Q: What does r²SCAN give for AuCu2O3 (space group C2)?
A: The magnetic moment is 0.00 μB per formula unit.